Calculated properties

We ran DFT (r2SCAN) on monoclinic Nb4Zr3Y4C8 in C2/m, No. 12 (remark: the magnetic order is undecided) and found that its largest site-resolved magnetic moment is 0.11 μB, its saturation magnetization is 0.06 T and its spin polarization ratio at the Fermi energy (absolute value) is 47 %.

When cubic BiTh in Pm-3m, No. 221 is calculated with r²SCAN+rVV10 (remark: metallic, and in good metals electrons carry most of the heat), the bulk modulus divided by modulus of rigidity is 2.02, the longitudinal speed of sound is 3.25 km/s, the transverse speed of sound is 1.77 km/s, the mean acoustic wave velocity is 1.98 km/s, the ΘD is 189 K and the amorphous limit of the lattice thermal conductivity is 0.39 W/mK.

When orthorhombic SnMgAs2 in Pna2_1, No. 33 is calculated with DFT (PBEsol), the harmonic average of the effective mass of holes over crystal directions is 0.172 m₀, the modulus of rigidity (Hill average) is 20.79 GPa, the Young's modulus (Voigt–Reuss–Hill average) is 54.87 GPa, the ν_VRH is 0.319 and the longitudinal wave speed cL in a polycrystal is 4.212 km/s.

When cubic GaTl5F8 in F-43m, No. 216 is calculated with DFT (r2SCAN), the heat of formation is -2.1 eV atom⁻¹.

When HgZn4S2Te3 in R3m is calculated with hybrid DFT (HSE06), the calculated Eg is 0.3 eV.

We ran r²SCAN+U on Cu3NiO6 in R-3m and found that its largest site-resolved magnetic moment is 0.22 μB, its saturation magnetization is 0.09 T, its spin polarization ratio at the Fermi energy (absolute value) is 97 % and its energy gain of the FM state over the most stable alternative spin configuration is 4.8 meV per magnetic atom.

When CaLaAuCd in F-43m is calculated with PET-OMAD-S (machine-learned potential), the B0 is 55 GPa.

We ran r²SCAN+U on CaYCr2O8 in F222 and found that its calculated Eg is 0.1 eV.

We ran r²SCAN+U on quadruple perovskite Fe4CdCu3O12 (remark: metallic, and in good metals electrons carry most of the heat) and found that its bulk modulus divided by modulus of rigidity is 2.35, its longitudinal speed of sound is 7.28 km/s, its transverse speed of sound is 3.79 km/s, its mean acoustic wave velocity is 4.24 km/s, its ΘD is 588 K and its amorphous limit of the lattice thermal conductivity is 1.8 W/mK.

We ran hybrid DFT (HSE06) on cubic WV4Ti in F-43m, No. 216 (remark: doubtful: the cell's symmetry or starting geometry may have kept it from a lower structure) and found that its mean density of states in a window of roughly ±0.2 eV centred on EF is 1.298 states/eV per atom.

When cubic Cr4CdSe8 in F-43m, No. 216 is calculated with DFT (r2SCAN), the average Bader volume of Cd is 20.8 Å^3, the average Bader volume of Cr is 10.7 Å^3 and the average Bader volume of Se is 28.5 Å^3.

We ran DFT (r2SCAN) on orthorhombic Sn2Ir2La7 in Imm2, No. 44 and found that its dNN(La–Ir) is 2.68 Å and its dNN(La–Sn) is 3.23 Å.

We ran DFT (r2SCAN) on trigonal MgGd6Si2S14 in P3, No. 143 and found that its ΔE_hull is 0.0 meV per atom, its cohesive energy is 5.24 eV atom⁻¹ and its ρ_calc is 5.00 g/cm^3.

When rhombohedral ordered Mg0.25Zn0.75CO3 in R-3, No. 148 is calculated with DFT (r2SCAN), the Zn 3d electron count per atom (filled states) is 10, the Zn 3d-band center vs. VBM (occupied states) is -4.26 eV, the C 2p electron count per atom (filled states) is 1.4, the C 2p-band center vs. VBM (occupied states) is -6.54 eV, the O 2p electron count per atom (filled states) is 4.9 and the O 2p-band center vs. VBM (occupied states) is -3.73 eV.

When tetragonal SnPd7P2 in I4/mmm, No. 139 is calculated with DFT (r2SCAN), the imaginary part of the interband dielectric function at 3 eV is 10 and the imaginary part of the interband dielectric function at 5 eV is 7.2.

We ran DFT (r2SCAN) on monoclinic GaBaLiAs2 in C2/m, No. 12 and found that its conduction-band density-of-states effective mass is 1.1 m₀, its effective density of states in the conduction band at 300 K is 3e+19 per cm³, its CB1–CB2 separation is 0.20 eV, its effective mass of holes is 0.34 m₀, its density-of-states mass md* for holes is 0.80 m₀ and its Nv at 300 K is 1.8e+19 per cm³.